Calculated properties

pyrochlore Tm$_2$Mn$_2$O$_7$
functional: r2SCAN+U
vibrational contribution to the entropy at 50 K: 14 J/(mol K)
vibrational contribution to the entropy at 100 K: 47 J/(mol K)
vibrational contribution to the entropy at 200 K: 124 J/(mol K)
vibrational contribution to the entropy at 298 K: 197 J/(mol K)
vibrational contribution to the entropy at 600 K: 359 J/(mol K)
vibrational contribution to the entropy at 1000 K: 492 J/(mol K)